Simulation summary

Compound, Symmetry, Case, Method, Remark, Result
NiGaAl4, #141, -, r²SCAN, -, field gradient Vzz (Ni) 0.03 ×10²¹ V/m²; field gradient Vzz (Ga) 0.72 ×10²¹ V/m²; field gradient's asymmetry (Ga) 0.00; quadrupole coupling size (Ga) 2.97 MHz; highest NQR line (Ga) 1.49 MHz; field gradient Vzz (Al) -2.05 ×10²¹ V/m²
monolayer MoSSe (S side down) on Pt3Sn(111), -, -, r²SCAN+rVV10, -, unrelaxed work of separation 1.06 J/m²; spacing 2.51 Å; work function of the contact 5.22 eV; change of vacuum level on adding the sheet -0.835 eV
TlAg2LaCl6, R3, -, r²SCAN+rVV10, -, mean Bader basin volume (Tl) 32.3 Å³; mean Bader basin volume (Ag) 19.4 Å³; mean Bader basin volume (La) 21.5 Å³; mean Bader basin volume (Cl) 30.8 Å³
Ca3SeO6, R-3, at 600 K, r²SCAN, -, lattice thermal conductivity within one 100 nm grain (a) 3.5 W/(m K); lattice thermal conductivity within one 100 nm grain (b) 3.5 W/(m K); lattice thermal conductivity within one 100 nm grain (c) 3.0 W/(m K)
KTlCl4, #88, n-type conduction, HSE06 + spin-orbit coupling, -, Seebeck coefficient at 900 K (doping 1e+18 per cm³) -600 μV/K; Seebeck coefficient at 900 K (doping 1e+19 per cm³) -403 μV/K; Seebeck coefficient at 900 K (doping 1e+20 per cm³) -216 μV/K; Seebeck coefficient at 900 K (doping 1e+21 per cm³) -78 μV/K
Zr6Zn2P, #189, -, GGA-PBEsol, -, bulk modulus 119 GPa
Sr3MnTa2O9, #164, -, HSE, -, calculated least direct gap 3.06 eV; calculated band gap with spin-orbit coupling 2.86 eV
a-Si0.63Ca0.37O1.63, -, -, r²SCAN+rVV10, a learned potential made the glass; this method failed its lab check; its conductivities tend to be low, Allen-Feldman thermal conductivity (600 K) 0.965 W/(m K)
Mg4SSe2Te, #121, -, PET-MAD-S 1.6 (machine-learned potential), -, elastic constant C44 25.55 GPa; Poisson's ratio (Hill average) 0.333; longitudinal speed of sound in a polycrystal 4.690 km/s; transverse speed of sound in a polycrystal 2.348 km/s; elastic Debye temperature 261.2 K
Sr6RhZn2, P21/c, -, r²SCAN, -, magnetic moment 0.05 μB per atom
ScZrIr6, #123, -, r²SCAN, -, formation energy -0.72 eV per atom
HfGeO4, #141, -, r²SCAN + spin-orbit coupling, -, valence spin splitting 0.00 meV; valence spin splitting coefficient α 0.00 eV Å; conduction spin splitting 0.00 meV; conduction spin splitting coefficient α 0.00 eV Å
Ag2MnGeTe4, #121, -, r²SCAN+rVV10, -, energy above hull 39 meV/atom; cohesive energy 3.15 eV/atom; density 5.76 g/cm³; formation energy with spin-orbit coupling -0.157 eV/atom
C8H18N4O5, #5, -, r²SCAN+rVV10, -, energy above hull 245 meV/atom; cohesive energy 4.27 eV/atom; density 1.50 g/cm³
Sb2STe2, #8, at 1.5 GPa, r²SCAN+D3(BJ), -, lattice constant a 14.82 Å; lattice constant b 4.077 Å; lattice constant c 9.448 Å; density 6.199 g/cm³; mean distance to the nearest neighbour 2.712 Å; shortest distance from Te to its first shell of neighbours 2.803 Å
Sm5Ge3C, #193, -, r²SCAN, -, permittivity at 633 nm (ε1) 8.5; permittivity at 633 nm (ε2) 14